Simulation summary

| compound | symmetry | method | result |
|---|---|---|---|
| LiCuIn4AsPS4 | Pmn21 | PET-OMat-S (machine-learned potential) | unit cell volume 580.6 Å³; number of formula units Z 2; volume per atom 24.19 Å³ |
| niobium cobalt nickel silicide (Nb₃CoNi₂Si₃) | No. 156 | r2SCAN meta-GGA | unit cell volume (Z = 1) 136.3 Å³; volume per atom 15.14 Å³ |
| C₁₄H₁₄Sn | No. 2 | r²SCAN+rVV10 | unit cell volume (Z = 2) 538.8 Å³ |
| Rh3Te4 | C2/m | r²SCAN+rVV10 | unit cell volume (14 atoms) 306.0 Å³ |
| Mg₂Si₃O₈ | No. 12 | rigid-ion Morse (force field) | cell volume 250.7 Å³; number of formula units Z 2 |
| In₂SbAs | No. 115 | RPBE | cell volume V 135.2 Å³; number of formula units Z 1; volume per atom 33.81 Å³ |
| MgNbCu₄ intermetallic | No. 216 | PET-OMat-S (machine-learned potential) | unit cell volume 335.2 Å³; number of atoms in the cell 24 |
| InGeS3 | C2/m | r²SCAN+rVV10 | volume of the unit cell (Z = 4) 452.8 Å³ |
| Na₂SiN₂ | No. 72 | r²SCAN+rVV10 | volume of the unit cell 245.4 Å³; number of formula units Z 4 |
| potassium lanthanum zirconium oxide (KLaZr₂O₆) | No. 25 | GGA-PBE | cell volume V (Z = 1) 145.0 Å³; volume per atom 14.50 Å³ |
| thallium manganese iron chloride (TlMnFeCl₅) | No. 2 | r²SCAN+U+rVV10 | unit cell volume (16 atoms) 398.9 Å³ |
| BeSiP₂ | No. 160 | GGA-PBEsol | unit cell volume (hexagonal axes) 197.5 Å³; number of atoms in the cell 12 |